DFT results

r2SCAN gives TiNb3Cr8 in P3m1 a Ti 3d projected DOS at the Fermi level (states/eV per Ti atom) of 0.40, a Nb 4d projected DOS at the Fermi level (states/eV per Nb atom) of 0.42 and a Cr 3d projected DOS at the Fermi level (states/eV per Cr atom) of 0.66.
PBEsol predicts that orthorhombic Tl2LiAgBr2Cl2 in Pmm2, no. 25 has a direction-averaged hole mass mh (harmonic mean) of 0.715 m_e and a 50th-percentile optical transition energy of 5.854 eV.
r2SCAN predicts that orthorhombic Ca2Pd6BAs in Pmmn, no. 59 has an interband contribution to ε2 at 0.5 eV of 69, an interband contribution to ε2 at 0.75 eV of 54, an interband contribution to ε2 at 1 eV of 28, an interband contribution to ε2 at 1.25 eV of 21, an interband contribution to ε2 at 1.5 eV of 17 and an interband contribution to ε2 at 2 eV of 12.
PBEsol gives monoclinic Ca2Pt2GaSn3 in Cm, no. 8 (under 1 GPa pressure) a calculated band gap of 0.00 eV.
Measurements on NbIr (L1_0, P4/mmm) find a Young's modulus of 268 GPa and a density of 15.2 g/cm³. Measurements on NbIr (CuAu type, P4/mmm) find a bulk modulus of 301 GPa. r2SCAN gives monoclinic NbIr in P2_1/m, no. 11 a shear modulus μ of 92.0 GPa, a Young's modulus of elasticity of 246 GPa, a Poisson's ratio of 0.34, a density of 14.7 g cm⁻³, a bulk modulus of elasticity of 248 GPa and a universal elastic anisotropy (AU) of 1.6.
r2SCAN gives NpCr2Si2 in I4/mmm a Np-projected spin moment magnitude from a calculation with spin-orbit coupling of 3.24 μ_B and a total ms (with SOC) of 3.38 μB per formula unit.
r2SCAN with spin–orbit coupling gives holes in the valence band of orthorhombic CdSiAsP in I2_12_12_1, no. 24 a thermoelectric power (TEP) at 600 K with doping of 1e+18 per cubic centimetre of 603 uV/K, a thermoelectric power (TEP) at 600 K with doping of 1e+19 per cubic centimetre of 411 uV/K, a thermoelectric power (TEP) at 600 K with doping of 1e+20 per cubic centimetre of 248 uV/K and a thermoelectric power (TEP) at 600 K with doping of 1e+21 per cubic centimetre of 121 uV/K.
PBEsol predicts that RbTaSICl3 in P1 has a static εr of 7.7.
HSE06 gives monoclinic NiTi2O2(PO4)2 in P2_1/c, no. 14 a high-frequency dielectric constant of 3.62, a refractive index (RI) of 1.90, a birefringence Δn of 0.182, a below-bandgap Fresnel reflectance of 0.097 and an αel of 19.2 Å³ per formula unit.
r2SCAN gives monoclinic Ba8CuAu2 in C2/m, no. 12 an energy above the convex hull of 30 meV atom⁻¹, an E_coh per atom of 2.75 eV per atom, a density of 4.51 g cm⁻³ and a ΔHf (incl. SOC) of -0.293 eV per atom.
r2SCAN gives tetragonal CaPd8Ga4 in I4/mmm, no. 139 a Pd–Ga nearest-neighbor distance of 2.58 Å and a Ca–Pd nearest-neighbor distance of 2.98 Å.
r2SCAN+rVV10 gives Ba2CuAgN in P21/m a cell volume per atom of 25.8 Å³ per atom.
r2SCAN+rVV10 gives tetragonal AgCuIn2Se4 in I-42m, no. 121 (T = 300 K) a lattice contribution to the thermal conductivity parallel to a of 2.0 W/mK, a κph ∥ b of 2.0 W/mK and a lattice thermal conductivity along [001] of 1.6 W/mK.
r2SCAN+rVV10 gives orthorhombic GeH3Cl in Cmc2_1, no. 36 a mean Ge Bader volume of 15.0 Å3, a mean H Bader volume of 10.1 Å3 and a mean Cl Bader volume of 32.7 Å3.
r2SCAN with spin–orbit coupling predicts that Sr2CePtO6 in P21/c has a VB spin splitting of 0.00 meV, a coefficient α of the SOC-induced valence-band spin splitting of 0.00 eV Å, a conduction-band spin splitting Δc of 0.00 meV and a conduction-band spin-splitting constant α of 0.00 eV Å.
r2SCAN+rVV10 predicts that C16H12Cl2CoN8 in P-1 has a C–H nearest-neighbor distance of 1.08 Å, a C–N nearest-neighbor distance of 1.17 Å, a NN C–C separation of 1.38 Å, a C–Cl nearest-neighbor distance of 1.79 Å and a Co–N nearest-neighbor distance of 2.07 Å.
r2SCAN gives K2Cu3US5 in Cmcm a density of states at the Fermi energy of 0.30 per eV per atom.
In the lab, bulk Cu0.75Ni0.25 (alloy, Fm-3m) shows a band gap of 0 eV (metallic, no gap). HSE06 predicts that the (100) facet of tetragonal NiCu3 in I4/mmm, no. 139 (7.1 Å thick film) has a calculated band gap of 0.00 eV.
HSE06 predicts that tetragonal ordered TlI0.5Br0.5 in P4/mmm, no. 123 has a calculated smallest direct gap of 2.31 eV, a calculated SOC-corrected band gap of 1.97 eV and a calculated SOC-corrected minimum direct gap of 1.97 eV.
Experimentally, Ti2O3 (R-3c) has a density of 4.53 g/cm³ (298 K). r2SCAN+U gives monoclinic Ti2O3 in C2/c, no. 15 a density of 4.40 g cm⁻³.
r2SCAN gives orthorhombic Pd3Sn2As in Cmc2_1, no. 36 a Pd 4d projected DOS at the Fermi level (states/eV per Pd atom) of 0.20, a Sn 5s projected DOS at the Fermi level (states/eV per Sn atom) of 0.090, a Sn 5p projected DOS at the Fermi level (states/eV per Sn atom) of 0.30, an As 4s projected DOS at the Fermi level (states/eV per As atom) of 0.034 and an As 4p projected DOS at the Fermi level (states/eV per As atom) of 0.36.
r2SCAN predicts that TlHCO2 in Pnna has an electric field gradient (EFG) Vzz at carbon nuclei of 4.14 ×10²¹ V/m², an asymmetry parameter of the electric field gradient at C of 0.42, an electric field gradient (EFG) Vzz at oxygen nuclei of -11.8 ×10²¹ V/m², an asymmetry parameter of the electric field gradient at O of 0.50, a size of the O NMR quadrupolar coupling CQ of 7.28 MHz and a highest nuclear quadrupole resonance frequency of oxygen of 2.09 MHz.
r2SCAN with HSE06 band edges gives Be on B's site in AgBSe2 in I-42d a (0/−) acceptor level above the valence band of 0.06 eV and a (0/−) acceptor level below the conduction band of 2.56 eV.
r2SCAN predicts that orthorhombic Ni8GaAs2 in Immm, no. 71 has a density of states at the Fermi energy of 0.48 per eV per atom.
r2SCAN+rVV10 predicts that rhombohedral Na3CeBi3Se8 in R-3m, no. 166 has a mean Na Bader volume of 9.7 Å3, a mean Ce Bader volume of 19.4 Å3, a mean Bi Bader volume of 23.4 Å3 and a mean Se Bader volume of 37.4 Å3.
r2SCAN gives triclinic Yb2CdO2(SO4) in P-1, no. 2 a mean Yb Bader volume of 14.2 Å3, a mean Cd Bader volume of 25.0 Å3, a mean S Bader volume of 3.4 Å3 and a mean O Bader volume of 14.9 Å3.
BEEF-vdW predicts that the (100) facet of tetragonal CeS2 in P4/nmm, no. 129 (12.0 Å thick film) (remark: doubtful: it includes the strain energy of another functional's geometry) has a surface energy γ of 0.33 J/m^2.
r2SCAN predicts that orthorhombic Li2VO2(PO4) in Pna2_1, no. 33 (T = 300 K) has a lattice contribution to the thermal conductivity parallel to a of 1.4 W/mK, a κph ∥ b of 2.8 W/mK and a lattice thermal conductivity along [001] of 2.7 W/mK.
HSE06 with spin–orbit coupling predicts that electrons in Bi2O3 in P-421c has a thermoelectric power (TEP) at 600 K with doping of 1e+18 per cubic centimetre of -455 uV/K, a thermoelectric power (TEP) at 600 K with doping of 1e+19 per cubic centimetre of -261 uV/K and a thermoelectric power (TEP) at 600 K with doping of 1e+20 per cubic centimetre of -98 uV/K.
r2SCAN gives orthorhombic Sr3Mg2Ga9 in Immm, no. 71 a density of states at the Fermi energy of 0.33 per eV per atom.
r2SCAN gives hexagonal Gd2OSeF2 in P6_3/m, no. 176 a shear modulus μ of 50.7 GPa, a Young's modulus of elasticity of 129 GPa, a Poisson's ratio of 0.27, a density of 7.44 g cm⁻³, a bulk modulus of elasticity of 92.6 GPa and a universal elastic anisotropy (AU) of 0.08.
r2SCAN predicts that the 193Ir Mössbauer effect in orthorhombic Nb2NiIr5 in Amm2, no. 38 has an average isomer shift relative to Ir metal of 0.75 mm/s.